formula & symmetry & functional & remark & result \\
\hline
Rh$_3$Ni$_2$ intermetallic & C2/m, monoclinic & PBE & - & total magnetic moment 1.26 μB/formula unit \\
sodium molybdenum oxide Na$_4$MoO$_5$ & P$\bar{1}$, triclinic & r2SCAN & - & total magnetic moment per formula unit 0.00 μB \\
yttrium bismuth telluride Y$_4$BiTe$_3$ & Pm$\bar{3}$m, cubic & PBEsol & - & total spin moment 0.00 μB per formula unit \\
CoCu$_5$ intermetallic & P4/mmm, tetragonal & optB88-vdW & another spin order may be lower & total magnetic moment per formula unit 1.55 μB \\